First-principles data

According to r²SCAN, LiMgSbO₄ [I4̄2d, #122] has a conventional cell volume of 1247 Å³ and a number of atoms in the cell of 112.
At the vdW-DF-cx level, Zn₂PBr [R3m, #160] shows a unit cell volume (hexagonal axes) of 286.2 Å³ and a number of atoms in the cell of 12.
At the GGA-PBEsol level, ordered CdSnS₀.₅Te₁.₅ [P4mm, #99] shows a cell volume V of 219.9 Å³ and a number of atoms in the cell of 8.
At the r²SCAN level, Fe₂WAl [Fm3̄m, #225] shows a cell volume of 204.2 Å³ and a number of atoms in the cell of 16.
According to BLYP, Li3TaO4 [C2/m] has a unit cell volume (16 atoms) of 160.4 Å³.
At the mBEEF level, NbTaInC [P3̄m1, #164] shows a unit cell volume (8 atoms) of 122.9 Å³.
According to r²SCAN, LiLaZrTiO6 [P2/m] has a cell volume of 124.6 Å³ and a number of atoms in the cell of 10.
At the HSE03 level, TaWInC [P-6m2] shows a cell volume of 120.7 Å³ and a number of formula units Z of 2.
At the r²SCAN+rVV10 level, cubic RbCdCl3 [Pm-3m] shows a cell volume (Z = 1) of 139.2 Å³.
At the SOGGA level, In2Si2O7 [C2/m] shows a unit cell volume of 264.1 Å³, a number of atoms in the cell of 22 and a volume per atom of 12.00 Å³.
According to GGA-PBE, Sr₄PtO₆ [R3̄c, #167] has a unit cell volume (hexagonal axes, Z = 6) of 1013 Å³.
According to GGA-PBEsol, hafnium nitride (HfN) [P6₃/mmc, #194] has a cell volume (4 atoms) of 45.67 Å³.